Calculated properties

## PtGeO₄ in C2/m, monoclinic, hole-type charge carriers
r2SCAN + SOC results
Seebeck coefficient S at T = 600 K and doping concentration 1e+18 cm⁻³: 809 uV/K
Seebeck coefficient S at T = 600 K and doping concentration 1e+19 cm⁻³: 610 uV/K
Seebeck coefficient S at T = 600 K and doping concentration 1e+20 cm⁻³: 413 uV/K
Seebeck coefficient S at T = 600 K and doping concentration 1e+21 cm⁻³: 220 uV/K

## Sn₃Zr₄Sc₂C₃ in C2/c, monoclinic
DFT (r2SCAN) results
mean Sc Bader volume: 10.8 Å³
mean Zr Bader volume: 14.3 Å³
mean Sn Bader volume: 30.3 Å³
mean C Bader volume: 15.9 Å³

## HfB in Cmcm
DFT-PBEsol results
electron-phonon coupling constant λ: 0.363
electron mean free path at 300 K: 5.978 nm

## In₂CdMgCl₆ in P4mm, tetragonal
r2SCAN+rVV10 results
average electron effective mass: 0.39 m_e

## Au₂CuPtBa₆ in R3, rhombohedral
DFT (r2SCAN) results
Ba–Pt nearest-neighbor distance: 3.15 Å
Ba–Au nearest-neighbor distance: 3.29 Å
Ba–Cu nearest-neighbor distance: 3.32 Å

## TaTe₅ in Cmcm, orthorhombic
optB86b-vdW results
ΔH_f: -0.14 eV per atom

## Sr2NiRh3Ga4 in P-4m2
DFT (r2SCAN) results
elastic stiffness C11: 142 GPa
elastic stiffness C12: 69.1 GPa
elastic stiffness C13: 89.8 GPa
elastic stiffness C33: 138 GPa
elastic stiffness C44: 37.1 GPa
elastic stiffness C66: 31.0 GPa

## Zr₂Al₂O₇ glass, magnesium incorporated on the aluminum site, mean of the individual site values
DFT (r2SCAN) results
remark: the same calculation in HSE06 failed its lab check; a learned potential made the glass
acceptor ionization energy (-/0): 0.32 eV

## Ag2SnSeS2 in Cmc21
r2SCAN + SOC results
remark: The undoped crystal's own electrons and holes change the coefficient by 10 μV/K or more up to 10¹⁹ per cm³ at 600 K and up to 10²⁰ at 900 K, and the second set's often at heavier doping and lower temperature too. Those values, of which some even have their sign reversed, hang on the gap, and on giving electrons and holes the same relaxation time. r2SCAN usually makes a gap too narrow. HSE06 gives these bands a gap of 1.04 eV
Seebeck coefficient S_c of the undoped material at 300 K: -558 uV/K
Seebeck coefficient S_c of the undoped material at 600 K: -258 uV/K
Seebeck coefficient S_c of the undoped material at 900 K: -163 uV/K

## α-quartz silicon(IV) oxide, carbon–oxygen defect pair (C_Si–Oᵢ)
DFT (r2SCAN) results
remark: the host may rearrange around C_Si–O_i(+2)
(+/2+) thermodynamic transition level above the valence band edge: -0.23 eV

## Ni₈Sc₃Ca in R3m, rhombohedral
DFT (r2SCAN) results
net magnetic moment μ: 0.00 Bohr magnetons per atom

## alpha-PtTi, +2% biaxial strain in (001), no Poisson relaxation
DFT (LDA) results
calculated energy band gap: 0.00 eV

## HoHg(111)/SiC(100) (F4̄3m) contact, lattice match 4
r2SCAN+rVV10 with HSE06 band edges results
remark: this method failed a lab check: a barrier's change between two metals on one substrate; 4f levels left out
n-type Schottky barrier: 1.22 eV
p-type Schottky barrier: 1.00 eV

## Cs4SeS5 in Cm
DFT-PBEsol results
frequency of the lowest Γ-point optical mode (negative values denote imaginary frequencies): 29.99 cm-1

## SnGaPdIrSr in P4/nmm, tetragonal, (101) facet, top layer 2 Sr, then PdGa
DFT (r2SCAN) results
WF: 2.18 eV

## C₅H₇ClN₂NiO₄ in Pna2₁, orthorhombic
r2SCAN+rVV10 results
conduction-band density-of-states effective mass: 4.2 m_e
effective density of states in the conduction band at 300 K: 2.2e+20 per cm³
CB1–CB2 separation within the CBM spin channel: 0.00 eV
absolute energy difference between the majority- and minority-spin conduction band edges: 0.03 eV
hole effective mass: 9.7 m_e
m*_DOS,h: 5.5 m_e